First-principles data

r²SCAN shifted to the HSE06 gap run on TiGeO4 (I-4m2, #119) finished: onset of direct absorption at 1 per μm = 4.29 eV, calculated onset above band gap = 0.26 eV, onset of direct absorption at 10 per μm = 4.71 eV, direct absorption at 589 nm = 0.00 per μm, efficiency of an ideal solar cell 0.5 μm thick by direct absorption = 0.0 %
r²SCAN shifted to the HSE06 gap+SOC run on artroeite (PbAlO2H2F3) finished: onset of direct absorption at 1 per μm = 5.67 eV, calculated onset above band gap = 0.21 eV, onset of direct absorption at 10 per μm = 5.93 eV, direct absorption at 589 nm = 0.00 per μm, efficiency of an ideal solar cell 0.5 μm thick by direct absorption = 0.0 %
r²SCAN+U shifted to the HSE06 gap run on MnSr4F10 (I4/m, #87) finished: onset of direct absorption at 1 per μm = 8.36 eV, calculated onset above band gap = 1.72 eV, onset of direct absorption at 10 per μm = 8.83 eV, direct absorption at 589 nm = 0.00 per μm, efficiency of an ideal solar cell 0.5 μm thick by direct absorption = 0.0 %
r²SCAN shifted to the HSE06 gap run on PbLi3F7 (Cm, #8) finished: onset of direct absorption at 1 per μm = 5.15 eV, calculated onset above band gap = 0.26 eV, onset of direct absorption at 10 per μm = 5.58 eV, direct absorption at 589 nm = 0.00 per μm, efficiency of an ideal solar cell 0.5 μm thick by direct absorption = 0.0 %
r²SCAN shifted to the HSE06 gap+SOC run on PbRaI4 (C2/m, #12) finished: onset of direct absorption at 1 per μm = 2.89 eV, calculated onset above band gap = 0.16 eV, onset of direct absorption at 10 per μm = 3.20 eV, direct absorption at 589 nm = 0.00 per μm, efficiency of an ideal solar cell 0.5 μm thick by direct absorption = 5.5 %
r²SCAN+rVV10 shifted to the HSE06 gap run on C7H10CuO10 (P-1, #2) finished: onset of direct absorption at 1 per μm = 5.08 eV, calculated onset above band gap = 0.91 eV, onset of direct absorption at 10 per μm = 5.90 eV, direct absorption at 589 nm = 0.00 per μm, efficiency of an ideal solar cell 0.5 μm thick by direct absorption = 0.0 %
r²SCAN shifted to the HSE06 gap run on CaWO4 (I41/a) finished: onset of direct absorption at 1 per μm = 5.89 eV, calculated onset above band gap = 0.19 eV, onset of direct absorption at 10 per μm = 6.17 eV, direct absorption at 589 nm = 0.00 per μm, efficiency of an ideal solar cell 0.5 μm thick by direct absorption = 0.0 %
r²SCAN shifted to the HSE06 gap run on RbH4Cl (Pmmn, #59) finished: onset of direct absorption at 1 per μm = 6.60 eV, calculated onset above band gap = 0.05 eV, onset of direct absorption at 10 per μm = 6.83 eV, direct absorption at 589 nm = 0.00 per μm, efficiency of an ideal solar cell 0.5 μm thick by direct absorption = 0.0 %
r²SCAN+rVV10 shifted to the HSE06 gap run on minyulite (KAl2(PO4)2F·4H2O) finished: onset of direct absorption at 1 per μm = 8.36 eV, calculated onset above band gap = 1.31 eV, onset of direct absorption at 10 per μm = 9.00 eV, direct absorption at 589 nm = 0.00 per μm, efficiency of an ideal solar cell 0.5 μm thick by direct absorption = 0.0 %
r²SCAN+rVV10 shifted to the HSE06 gap run on C13H10Cl2O3S (P-1) finished: onset of direct absorption at 1 per μm = 4.69 eV, calculated onset above band gap = 0.01 eV, onset of direct absorption at 10 per μm = 4.86 eV, direct absorption at 589 nm = 0.00 per μm, efficiency of an ideal solar cell 0.5 μm thick by direct absorption = 0.0 %
r²SCAN+rVV10 shifted to the HSE06 gap run on C18H22N4O6 (P-1, #2) finished: onset of direct absorption at 1 per μm = 4.93 eV, calculated onset above band gap = 0.44 eV, onset of direct absorption at 10 per μm = 5.34 eV, direct absorption at 589 nm = 0.00 per μm, efficiency of an ideal solar cell 0.5 μm thick by direct absorption = 0.0 %
r²SCAN shifted to the HSE06 gap run on NbPaK2O6 (P4mm, #99) finished: onset of direct absorption at 1 per μm = 4.45 eV, calculated onset above band gap = 0.09 eV, onset of direct absorption at 10 per μm = 5.19 eV, direct absorption at 589 nm = 0.00 per μm, efficiency of an ideal solar cell 0.5 μm thick by direct absorption = 0.0 %